Simulation summary

HSE predicts that CaTb6PtI12 (space group R-3) (remark: 4f levels left out) has a calculated Eg (direct) of 1.20 eV.

r²SCAN gives ScPdAl3 (space group Pnma) an unscreened free-carrier plasma energy ħω_p of 3.74 eV, a lowest of the three principal unscreened plasma energies of 2.37 eV, a lowest volume plasmon energy Ep of 15.44 eV, a plasmonic FOM (−Re ε/Im ε) at 633 nm of 0.05, a total solar absorptance of an opaque surface of 41 % and a daylight transmission at 10 nm thickness of 24 %.